crystal, space group, theory, result
γ-TiCu, -, PBE, volume of the unit cell (4 atoms) 57.79 Å³; volume per atom 14.45 Å³
Mg₈Au₂Ga, C2/m, r2SCAN, unit cell volume (22 atoms) 437.4 Å³
In₅GaP₆, P3m1, PET-OMat-S+D3(BJ) (machine-learned potential), unit cell volume 296.0 Å³; number of atoms in the cell 12
MgAgAs-type ScAuSn, -, PBE, conventional cell volume 275.5 Å³; number of formula units Z 4
Ag2HgGeS2Se2, Fmm2, HSE06, volume of the unit cell 800.9 Å³; number of atoms in the cell 32
nickel selenide, R3̄m, LDA, "unit-cell volume (hexagonal axes, Z = 6) 200.6 Å³"
LaSiTe₃, R3̄, r2SCAN, "volume of the conventional unit cell (hexagonal axes, Z = 6) 1137 Å³"
CsCl-type RuSi, Pm-3m, LDA, cell volume 24.22 Å³; number of formula units Z 1; volume per atom 12.11 Å³